Computed values

DFT-PBEsol gives Hf2S (space group P63/mmc) (+2.4% biaxial strain in the (10-10) plane, other dimensions held) (remark: doubtful) a density of states within about 0.2 eV of the Fermi energy of 0.515 states/eV per atom.
TPSS gives RuCu<sub>3</sub>Ga<sub>5</sub> (space group No. 119) (at 10 gigapascals) (remark: doubtful) a density of states within about 0.2 eV of the Fermi energy of 0.407 states/eV per atom.
optPBE-vdW predicts that Mn2Pd3Ni (space group C2/m) has a density of states within about 0.2 eV of the Fermi energy of 0.666 states/eV per atom, a DOS spin polarization near E<sub>F</sub> of -35.17 % and a maximum spin magnetic moment on a single atom of 3.827 μ_B.
r2SCAN+D3(BJ)-ATM+SOC predicts that YRhC<sub>2</sub> (space group No. 38) (-1% uniaxial strain parallel to [010]) has a density of states within about 0.2 eV of the Fermi energy of 0.178 states/eV per atom, a strain energy of 0.912 meV atom⁻¹ and a uniaxial stress (tension positive) of -2.211 GPa.